Computed values

We ran r2SCAN+D3(BJ)-ATM on AuCu (space group Pmma) and found that its conventional cell volume is 57.68 Å³ and its number of formula units Z is 2.